DFT results

Calculations on ZrTaNb₂ in Fm3̄m with r²SCAN yield a unit cell volume (16 atoms) of 304.3 Å³.

With r²SCAN, we obtain for Hf₅Ta₂C₆O₂ in P3̄m1 a unit cell volume of 187.3 Å³, a number of atoms in the cell of 15 and a volume per atom of 12.49 Å³.

Calculations on Ti₂PdSi₂ in P4/mbm with r²SCAN yield a unit cell volume (Z = 2) of 147.1 Å³.

Calculations on Cs₂Pb₂I₅Br in I4/mmm with r²SCAN yield a unit cell volume (20 atoms) of 987.0 Å³.

Calculations on MgHfNi4 in F-43m with HSEsol yield a unit cell volume of 303.3 Å³ and a number of formula units Z of 4.

Calculations on CuAl₂ (copper dialuminide) in I4/mmm with rVV10 yield a unit cell volume (Z = 2) of 88.29 Å³.

With r²SCAN, we obtain for InAlO3 in R3c a unit cell volume (hexagonal axes) of 305.1 Å³, a number of atoms in the cell of 30 and a volume per atom of 10.17 Å³.

With r²SCAN, we obtain for W₇N in I4/m a unit cell volume of 476.8 Å³, a number of formula units Z of 4 and a volume per atom of 14.90 Å³.